First-principles data

compound & symmetry & theory & softest optical mode frequency at q = 0 (negative if unstable) [cm^-1] & lattice thermal conductivity (κ_xx + κ_yy + κ_zz)/3 at 300 K [W/(m K)] & directionally averaged lattice thermal conductivity at 300 K without isotope scattering [W/(m K)] \\
\hline
Hf2PbGeO8 & Cmm2, No. 35 & r2SCAN meta-GGA & 74.55 & 11.26 & 11.30 \\